Calculated properties

Nb2Co3Ga2 in R3m, rhombohedral
functional: r2SCAN meta-GGA
niobium 4d density of states at the Fermi energy per eV per niobium atom: 0.27
cobalt 3d density of states at the Fermi energy per eV per cobalt atom: 0.27
gallium 4s density of states at the Fermi energy per eV per gallium atom: 0.003
gallium 4p density of states at the Fermi energy per eV per gallium atom: 0.11

AgGaS2 in Pna21
functional: r2SCAN meta-GGA
Fröhlich α (electrons): 0.429
polaron binding energy E_pol (electron): 16 meV
polaron effective mass m*p (electron): 0.20 m₀
binding energy E_pol of a hole polaron: 37 meV
effective LO phonon energy ħω_LO: 37 meV

wollastonite (CaSiO3) in P-1, triclinic, point defect C_{O}, 2i site at (0.27, 0.32, 0.28)
functional: r2SCAN with HSE06 band edges
no. of unpaired electrons for defect charge -2: 0.00

Tl2ScGaCl6 in R-3, rhombohedral
functional: r2SCAN+rVV10 shifted to the HSE06 gap
E_onset (direct absorption, α = 1/μm): 3.83 eV
computed absorption onset energy minus bandgap: 0.26 eV
E_onset (direct absorption, α = 10/μm): 3.94 eV
α_dir(589 nm): 0.00 per μm
ideal PCE at 0.5 μm absorber thickness (direct transitions only): 0.3 %

TiC(100)/ZrMo2(110) interface
functional: r2SCAN+rVV10
W_sep: 3.56 J m-2
shortest nearest-neighbor distance across the interface: 2.10 Å
contact potential difference (CPD): 0.593 eV

Bi2Ru2O7(100)/ZrN(100) interface
functional: r2SCAN+rVV10
W_sep: 2.80 J m-2
shortest nearest-neighbor distance across the interface: 1.91 Å

BiCuNiSe3 in P212121, orthorhombic
functional: r2SCAN meta-GGA
E above hull: 27 meV/atom
cohesive energy: 3.38 eV atom⁻¹
mass per unit volume: 7.22 g/cm³
DFT+SOC formation energy: -0.278 eV atom⁻¹

Co2Sn3 in P63/mmc, hexagonal
functional: r2SCAN meta-GGA
remark: metallic, and in good metals electrons carry most of the heat
ratio of bulk to shear moduli (K/G): 1.80
P-wave velocity VP: 4.44 km s⁻¹
sound velocity vT (shear mode): 2.51 km s⁻¹
average elastic wave velocity vm: 2.79 km s⁻¹
Debye temperature θD: 312 K
minimum lattice thermal conductivity κ_min: 0.74 W/mK